Computed values

Ba3MgRhO6 (R-3c) was studied in DFT-r2SCAN, where its nearest neighbours (Rh–O) equals 2.03 Å, its nearest neighbours (Mg–O) equals 2.18 Å and its nearest neighbours (Ba–O) equals 2.64 Å.
LaMgIn2Al (I-4m2) was studied in DFT-r2SCAN, where its energy of formation equals -0.41 eV per atom.
SrSb2F12 (C2) was studied in r²SCAN+rVV10, where its hole density of states mass equals 15 m_e, its effective density of valence states at 300 K equals 1.5e+21 per cm³ and its distance to the next valence band equals 0.00 eV.
Within r²SCAN+D3(BJ), ordered MgAs0.5P3.5 (P1) (+2% biaxial strain in the (001) plane, other dimensions held) is found to have an energy relative to the unstrained cell of 6.870 meV/atom and a mean in-plane stress, positive in tension of 2.666 GPa.
Within r²SCAN+rVV10, InSe (Pmmn) is found to have an elastic constant (C11) of 77.5 GPa, an elastic constant (C12) of 30.1 GPa, an elastic constant (C13) of 25.0 GPa, an elastic constant (C22) of 74.4 GPa, an elastic constant (C23) of 34.4 GPa and an elastic constant (C33) of 56.0 GPa.
Within r²SCAN shifted to the HSE06 gap, KTe2O6 (C2/m) is found to have a computed onset above band gap of 0.26 eV, an onset of direct absorption at 10 per μm of 4.06 eV, a direct absorption at 589 nm of 0.00 per μm and an efficiency of an ideal solar cell 0.5 μm thick by direct absorption of 7.4 %.
Within DFT-r2SCAN, Sr2PdAu3Sn4 (P-4m2) is found to have an electrons per atom (filled shells, Sn 5p) of 3.1 and a band centre from the Fermi level (filled shells, Sn 5p) of -3.00 eV.
Conduction electrons in ordered AgIn0.5Ga0.5O2 (P-3m1) was studied in HSE06 with spin–orbit coupling, where its Seebeck coefficient at 900 K (doping 1e+18 per cm³) equals -500 μV/K, its Seebeck coefficient at 900 K (doping 1e+19 per cm³) equals -305 μV/K and its Seebeck coefficient at 900 K (doping 1e+20 per cm³) equals -131 μV/K.
Within DFT-r2SCAN, ordered CaIn0.75Ga0.25 (P4/mmm) is found to have a plasma frequency of 5.87 eV, a rms Fermi velocity of 9.23 ×10⁵ m/s, a resistivity times mean free path of 13.6 ×10⁻¹⁶ Ω m², a lowest plasma frequency of 5.57 eV, a highest plasma frequency of 6.02 eV and a resistivity times mean free path along best axis of 12.9 ×10⁻¹⁶ Ω m².
Within RPA+ on r²SCAN's orbitals, diffusion of the Hf_Ga-V_Ga complex in β-Ga2O3 (2- charge state) (remark: r2SCAN's barrier changed by -0.35 eV from the smaller supercell to the larger, so it may not be converged in the cell's size; this method missed its lab check) is found to have a migration barrier (along [0 1 0]) of 2.53 eV.
Within DFT-r2SCAN, Li4SrN2 (I41/amd) is found to have a rms displacement at 298 K (Li, c) of 0.118 Å, a rms displacement at 298 K (Li, perpendicular to c) of 0.117 Å, a rms displacement at 298 K (Sr, c) of 0.082 Å, a rms displacement at 298 K (Sr, perpendicular to c) of 0.098 Å, a rms displacement at 298 K (N, c) of 0.094 Å and a rms displacement at 298 K (N, perpendicular to c) of 0.095 Å.
Within DFT-r2SCAN, EuH2P2O7 (C2/c) is found to have a volume of 13.2 Å³ per atom.
Within r²SCAN+rVV10 with independent particles and HSE06's gap, at long wavelengths, orthorhombic InS (Pnnm) is found to have a long-wave birefringence by independent particles of 0.326 and a long-wave refractive index by independent particles of 2.85.
Within DFT-r2SCAN, RuPt5 (P4/mmm) is found to have a volume of 15.0 Å³ per atom.
SrZn2In (F-43m) was studied in DFT-PBEsol, where its volume equals 22.2 Å³ per atom.
perovskite CaCrO3 was studied in r²SCAN+U, where its highest phonon frequency equals 791 cm-1, its mean phonon frequency equals 363 cm-1, its Debye temperature of the mean phonon frequency equals 697 K, its widest phonon gap equals 61 cm-1, its zero point energy equals 67.6 meV/atom and its isochoric specific heat at 298 K equals 0.681 J/(g K).